lanthanum magnesium germanide La5Mg8Ge8 [C2/m] / r2SCAN meta-GGA / average volume per atom: 24.2 A^3/atom
Cs2AgAuTiS4 [C222], at 0.5 GPa / HSE06 hybrid DFT / theoretical direct gap E_g,dir: 2.831 eV
strontium calcium scandium oxide SrCa2Sc4O9 [R32] / G0W0+BSE / E_b (lowest direct exciton): 0.979 eV / excitation energy of the lowest-lying bright excitonic state: 4.791 eV / n(589 nm) with excitonic effects: 1.997
hafnon (hafnium orthosilicate), Ti substituting for Si / HSE06 hybrid DFT / emission FWHM at 300 K for hole capture in charge state -1: 0.80 eV
trilithium niobate (Li3NbO4) [I-43m], Cl substituting for O, site 24g at 0.12 0.12 0.64, in the growth that favours it most / r2SCAN with HSE06 band edges / formation energy E_f of the defect with charge 0 for a Fermi level at the top of the valence band: 2.70 eV / formation energy E_f of the defect with charge -1 for a Fermi level at the top of the valence band: 7.45 eV
barium copper antimonide BaCu2Sb2 [I4/mmm] / r2SCAN meta-GGA / Cu–Sb nearest-neighbor distance: 2.66 Å / Ba–Cu nearest-neighbor distance: 3.52 Å
barium bismuth magnesium oxide Ba3Bi2MgO9 [P-3m1] / HSE06 hybrid DFT / theoretical band gap: 0.78 eV
strontium scandium oxide SrSc4O6 [Cmcm] / r2SCAN meta-GGA (remark: metallic, and in good metals electrons carry most of the heat) / Pugh ratio (K/G): 1.84 / compressional wave velocity: 7.76 km s⁻¹ / shear sound velocity: 4.35 km s⁻¹ / mean acoustic wave velocity: 4.84 km s⁻¹ / Debye temperature: 629 K / minimum lattice thermal conductivity: 1.7 W/mK
CoTiWO6 [P-31c], (0001) surface, ending in half a plane of Co over 3 O, from the bulk band edges / r2SCAN+U / E_vac − E_VBM: 6.94 eV
MnCo2 [P-3m1] / r2SCAN meta-GGA / average volume of manganese atoms by Bader partitioning: 11.1 Å³ / average volume of cobalt atoms by Bader partitioning: 12.2 Å³
AgZnMn4Se8 [F-43m] / r2SCAN + spin-orbit coupling / silver orbital moment m_orb for S ∥ a: 0.008 μB / manganese orbital moment m_orb for S ∥ a: 0.016 μB
HfSn3S3Se5 [P3m1] / LDA (VWN) / CBM effective mass: 0.43 m_0
cesium vanadium selenide Cs3VSe4 [Pnma] / the study of doping limits (r2SCAN+rVV10, against HSE06's band edges) / n-type doping limit (E_CBM − E_F): -0.80 eV
NaClO4 [Pnma] / r2SCAN meta-GGA (remark: has imaginary modes; without LO-TO splitting) / top zone-centre optical mode: 1205 cm^-1
manganese vanadium oxide Mn2V3O8 [C2/m], at 300 K / r2SCAN+U / upper cut-off frequency enclosing 50% of the integrated spectral thermal conductivity κ(ω) for 100 nm grains: 84 cm^-1 / upper cut-off frequency enclosing 90% of the integrated spectral thermal conductivity κ(ω) for 100 nm grains: 260 cm^-1
Ni3AuCu2Bi2 [Amm2] / optPBE-vdW (remark: doubtful: it includes the strain energy of another functional's geometry) / E_f: 0.18 eV atom⁻¹
rhombohedral CaC6, hole transport / HSE06 + spin-orbit coupling / thermopower at 900 K for a doping level of 1e+18 cm⁻³: -5 μV K⁻¹ / thermopower at 900 K for a doping level of 1e+19 cm⁻³: -5 μV K⁻¹ / thermopower at 900 K for a doping level of 1e+20 cm⁻³: -5 μV K⁻¹ / thermopower at 900 K for a doping level of 1e+21 cm⁻³: -5 μV K⁻¹
tetragonal SnF4 (001)/cubic SrTiO3 (100) / r2SCAN+rVV10 / ideal work of separation (W_sep): 0.63 J/m^2 / closest atomic contact across the interface: 2.50 Å
Cu2Sb on GaN(000-1) / r2SCAN with HSE06 band edges (remark: this method failed its lab check) / n-type Schottky barrier height: 1.72 eV / p-type Schottky barrier height: 1.44 eV
wurtzite gallium(III) nitride / DFT (PBEsol) / min. optical phonon freq. at Γ (imag. as negative): 136.4 cm^-1 / ⟨ε_∞⟩: 5.901 / direction-averaged n(0): 2.429 / birefringence Δn (n_e − n_o): 0.038 [measured: electronic permittivity = 5.5, refractive index = 2.29 (wurtzite, at 1240 nm)]
Zr-Ag-Al compound ZrAgAl [P-6m2], -0.75% uniaxial strain along [0001] / DFT (PBEsol) / average volume per atom: 18.1 A^3/atom
Ti-Pd-Ag-Ga compound Ti2PdAgGa4 [Amm2] / r2SCAN meta-GGA / crystallographic density D_x: 7.565 g cm⁻³ / nearest-neighbor distance averaged over all atoms: 2.556 Å / cell parameter a: 6.311 Å / unit-cell edge length b: 3.891 Å / length of lattice vector c: 10.53 Å / ⟨d⟩ from the Ag site to its 9 NNs: 2.733 Å
Ho-Pd-Ga compound Ho3Pd2Ga9 [Immm] / r2SCAN meta-GGA / ε″ (interband, 3 eV): 18 / ε″ (interband, 5 eV): 8.3
rubidium iron uranium sulfide Rb2Fe2US4 [C2/m] / HSE06 hybrid DFT / theoretical band gap in one spin channel: 2.70 eV